Calculated properties

In3AsTe3 (Cm) / HSE06 + SOC / intrinsic electrical conductivity in the most conductive direction divided by the relaxation time at 300 K 0.00097 ×10¹⁸ per Ω m s / intrinsic electrical conductivity in the most conductive direction divided by the relaxation time at 600 K 0.11 ×10¹⁸ per Ω m s / intrinsic electrical conductivity in the most conductive direction divided by the relaxation time at 900 K 0.64 ×10¹⁸ per Ω m s / undoped electrical conductivity over relaxation time along the second principal axis at 300 K 0.00058 ×10¹⁸ per Ω m s / undoped electrical conductivity over relaxation time along the second principal axis at 600 K 0.071 ×10¹⁸ per Ω m s / undoped electrical conductivity over relaxation time along the second principal axis at 900 K 0.45 ×10¹⁸ per Ω m s
tetragonal platinum oxide (PtO) (P4₂/mmc) / r2SCAN + SOC (remark: The undoped crystal's own electrons and holes change the coefficient by 10 μV/K or more up to 10²⁰ per cm³ at 300 K, up to 10²¹ at 600 K and up to 10²¹ at 900 K, and the second set's often at heavier doping and lower temperature too. Those values hang on the overlap, and on giving electrons and holes the same relaxation time. r2SCAN can close a real gap) / ratio of electrical conductivity to relaxation time at 300 K without doping 8.1 ×10¹⁸ per Ω m s / ratio of electrical conductivity to relaxation time at 600 K without doping 15 ×10¹⁸ per Ω m s / ratio of electrical conductivity to relaxation time at 900 K without doping 25 ×10¹⁸ per Ω m s
Ba2ZnBiSb (Cmc21) / r2SCAN + SOC (remark: The undoped crystal's own electrons and holes change the coefficient by 10 μV/K or more up to 10¹⁸ per cm³ at 300 K, up to 10¹⁹ at 600 K and up to 10¹⁹ at 900 K, and the second set's often at heavier doping and lower temperature too. Those values, of which some even have their sign reversed, hang on the gap, and on giving electrons and holes the same relaxation time. r2SCAN usually makes a gap too narrow. HSE06 gives these bands a gap of 0.25 eV) / ratio of electrical conductivity to relaxation time at 300 K without doping 0.043 ×10¹⁸ per Ω m s / ratio of electrical conductivity to relaxation time at 600 K without doping 0.41 ×10¹⁸ per Ω m s / ratio of electrical conductivity to relaxation time at 900 K without doping 1.2 ×10¹⁸ per Ω m s
AlB2-type ZrB2 (P6/mmm) / r2SCAN + SOC (remark: The undoped crystal's own electrons and holes change the coefficient by 10 μV/K or more up to 10²¹ per cm³ at 300 K, up to 10²¹ at 600 K and up to 10²¹ at 900 K, and the second set's often at heavier doping and lower temperature too. Those values, of which some even have their sign reversed, hang on the overlap, and on giving electrons and holes the same relaxation time. r2SCAN can close a real gap. HSE06 gives these bands no gap) / ratio of electrical conductivity to relaxation time at 300 K without doping 410 ×10¹⁸ per Ω m s / ratio of electrical conductivity to relaxation time at 600 K without doping 410 ×10¹⁸ per Ω m s / ratio of electrical conductivity to relaxation time at 900 K without doping 410 ×10¹⁸ per Ω m s